Compound, Symmetry, Functional, Remark, Result
CoTi2, "Fm-3m, cubic", DFT-PBEsol, -, cell volume 186.8 Å³; number of atoms in the cell 12
In5AlN4P2, "Cm, monoclinic", DFT-PBE, -, unit cell volume 430.4 Å³; number of formula units Z 2; volume per atom 17.94 Å³
Cu2ZnCl4, "Pmn21, orthorhombic", DFT-r2SCAN, -, unit cell volume (14 atoms) 304.1 Å³
gallium orthoniobate, "I-4m2, tetragonal", DFT-PBEsol, -, cell volume (12 atoms) 145.9 Å³; volume per atom 12.16 Å³
Sn5Ge3, "P-43m, cubic", GFN1-xTB (tight binding), -, volume of the unit cell 236.8 Å³; number of formula units Z 1; volume per atom 29.60 Å³
Mo2TaNbC4, Pmm2, DFT-HSE06, -, unit cell volume 84.54 Å³; number of formula units Z 1
GaB3P4, "P-43m, cubic", revPBE+D3(BJ), -, cell volume V 105.2 Å³; number of atoms in the cell 8; volume per atom 13.15 Å³
Pb3SeO6, "Cmcm, orthorhombic", DFT (LDA), -, unit cell volume 731.9 Å³; number of atoms in the cell 40
Ag2BaNb2O7, "I4/mmm, tetragonal", DFT (LDA), -, cell volume V (24 atoms) 329.2 Å³; volume per atom 13.72 Å³
Cs2SbOCl5, I4mm, TM, -, unit cell volume 513.8 Å³; number of atoms in the cell 18
MgCdTeSe, "I212121, orthorhombic", PBE+D3, -, unit cell volume 494.0 Å³; number of atoms in the cell 16
La2OsO5, "I4/m, tetragonal", DFT-PBE, -, cell volume V 489.6 Å³; number of formula units Z 4
SrCa2S3, "P-3m1, trigonal", DFT-r2SCAN, -, conventional cell volume (Z = 1) 147.8 Å³
TaNi4, I4/m, MACE-MPA-0 (machine-learned potential), -, volume of the unit cell (Z = 2) 121.4 Å³; volume per atom 12.14 Å³
cubic PuAl3, -, DFT-r2SCAN, not the ground state, volume of the conventional unit cell (4 atoms) 77.02 Å³
Ca2Pt3Si5, "Ibam, orthorhombic", DFT-r2SCAN, -, cell volume V (Z = 4) 688.0 Å³